Computed values

[r²SCAN] TaNb₂VTe₈ (#160) (remark: the magnetic order is undecided): total spin moment per formula unit = 3.71 μB
[r2SCAN+rVV10] La₂CoSn₄ (#38): total spin moment per formula unit = 0.00 μB
[GGA-PBE] Ta₂MoCo (#225): total spin moment per formula unit = 0.96 μB
[r²SCAN] Li₇Ta₇WO₂₄ (#146): total spin moment per formula unit = 0.00 μB
[PBE+U] PbV₂F₈ (#139) (remark: another spin order may be lower): total spin moment per formula unit = 4.00 μB
[r²SCAN] V₇S₈ (#12) (remark: the magnetic order is undecided): total spin moment per formula unit = 2.99 μB
[DFT-LDA] MgNi₃ (#194) (remark: another spin order may be lower): total spin moment per formula unit = 1.10 μB
[r²SCAN] BeSiB₂ (#131): total spin moment per formula unit = 0.00 μB
[HSE] SrRuTeO6 (P312) (remark: other calculations of this phase find no net moment): total spin moment per formula unit = 2.00 μB
[rev-vdW-DF2] Bi₂Sb₂C₃H₆Te₅Cl₂ (#2): total spin moment per formula unit = 0.00 μB
[r2SCAN+U] Li₃Ni₂TiO₆ (#5): total spin moment per formula unit = 0.00 μB
[GGA-PBE] Zr₃Cu₄Si₂ (#189): total spin moment per formula unit = 0.00 μB
[HSE] GaSnNbO6 (Pna21): total spin moment per formula unit = 0.00 μB
[SCAN] FeCoB₂ (#119): total spin moment per formula unit = 1.81 μB
[optB88-vdW] MnCoPtNi5 (Pmmm) (remark: another spin order may be lower): total spin moment per formula unit = 8.13 μB
[r2SCAN+rVV10] As₂O₃ (#4): total spin moment per formula unit = 0.00 μB
[r2SCAN+rVV10] InGa(BO3)2 (P312): total spin moment per formula unit = 0.00 μB
[PBEsol+U+SOC] CrPO₅ (#85): total spin moment per formula unit = 1.00 μB
[r2SCAN+rVV10] orthorhombic BeSiN₂ (#33): total spin moment per formula unit = 0.00 μB
[revTPSS] CrNi2Rh (P4/mmm): total spin moment per formula unit = 1.40 μB
[r²SCAN] Al₂MoO₆ (#132): total spin moment per formula unit = 0.00 μB
[r2SCAN+rVV10] GaAl₃As₄ (#31): total spin moment per formula unit = 0.00 μB
[r²SCAN] K₂UTaO₆ (#225): total spin moment per formula unit = 0.00 μB
[r²SCAN] Ti3AlC (P4/mbm): total spin moment per formula unit = 0.00 μB
[GGA-PBEsol] MgZnPbMnO6 (R3) (remark: another spin order may be lower): total spin moment per formula unit = 3.0 μB
[r2SCAN+rVV10] Fr₂NbOF₅ (#107): total spin moment per formula unit = 0.00 μB
[r²SCAN] Rh₄Co₅ (#139): total spin moment per formula unit = 13.62 μB
[r2SCAN+U] Cu2Cl3 (Cc): total spin moment per formula unit = 1.0 μB
[r2SCAN+rVV10] CsRbMgCd₂Te₄ (#46): total spin moment per formula unit = 0.00 μB
[r²SCAN] BaSrCe₂O₆ (#11): total spin moment per formula unit = 0.00 μB
[optPBE-vdW] PtCo₃Al (#44) (remark: another spin order may be lower): total spin moment per formula unit = 4.50 μB
[r2SCAN+rVV10] Lu2TlB3 (P-3m1): total spin moment per formula unit = 0.00 μB